Ti2RhCu2Ge2Si2 (P2_12_12_1, no. 19) by DFT-r2SCAN => cell volume 514.4 Å³, number of atoms in the cell 36